DFT results

| Formula | Space group | Case | Method | Volume [Å³ per atom] |
|---|---|---|---|---|
| C4H9PO4S | #7 | ε_[001] = +1%, uniaxial | r²SCAN+D3(BJ) | 11 |
| ZrEr3Na3S8 | #166 | - | r²SCAN | 23 |